Pu2NaTe3 (space group No. 71) was studied in r²SCAN+rVV10, where its magnitude of the Pu spin magnetic moment with spin-orbit coupling equals 5.05 μ_B and its spin contribution to the total magnetic moment with SOC equals 10.70 μB per formula unit.
Rb2SrPaS4 (space group P2/m) was studied in r²SCAN+rVV10, where its magnitude of the Pa spin magnetic moment with spin-orbit coupling equals 0.85 μ_B and its spin contribution to the total magnetic moment with SOC equals 0.93 μB per formula unit.
RbIn$_{2}$NpBr$_{6}$ (space group R3, #146) was studied in r²SCAN+rVV10, where its magnitude of the Np spin magnetic moment with spin-orbit coupling equals 3.62 μ_B and its spin contribution to the total magnetic moment with SOC equals 3.88 μB per formula unit.
ScWMoO$_{6}$ (space group P-31c, #163) was studied in r²SCAN+U, where its magnitude of the Mo spin magnetic moment with spin-orbit coupling equals 1.78 μ_B.
CuMgPt2O6 (space group Cmmm) was studied in DFT-r2SCAN, where its magnitude of the Cu spin magnetic moment with spin-orbit coupling equals 0.57 μ_B.
IrN$_{2}$Cl$_{4}$ (space group P-1, #2) was studied in r²SCAN+rVV10, where its magnitude of the Ir spin magnetic moment with spin-orbit coupling equals 0.35 μ_B.
Within DFT-r2SCAN, Rh6USi4 (space group No. 187) is found to have a magnitude of the U spin magnetic moment with spin-orbit coupling of 1.88 μ_B and a spin contribution to the total magnetic moment with SOC of 1.98 μB per formula unit.
Within DFT-r2SCAN, Ag6SnF12 (space group R-3) is found to have a magnitude of the Ag spin magnetic moment with spin-orbit coupling of 0.21 μ_B and a spin contribution to the total magnetic moment with SOC of 1.94 μB per formula unit.
Within DFT-r2SCAN, EuSn$_{3}$ (space group Pm-3m, #221) is found to have a magnitude of the Eu spin magnetic moment with spin-orbit coupling of 6.79 μ_B.
Within r²SCAN+U, Ni$_{2}$CoSbO$_{6}$ (space group P1, #1) is found to have a magnitude of the Ni spin magnetic moment with spin-orbit coupling of 1.66 μ_B, a magnitude of the Co spin magnetic moment with spin-orbit coupling of 2.95 μ_B and a magnitude of the O spin magnetic moment with spin-orbit coupling of 0.14 μ_B.
TiTaZn (space group Cmme, #67) was studied in DFT-r2SCAN, where its magnitude of the Ti spin magnetic moment with spin-orbit coupling equals 0.62 μ_B.
Within DFT-r2SCAN, Zr$_{2}$TiPtN (space group P4/mmm, #123) is found to have a magnitude of the Ti spin magnetic moment with spin-orbit coupling of 0.33 μ_B and a spin contribution to the total magnetic moment with SOC of 0.70 μB per formula unit.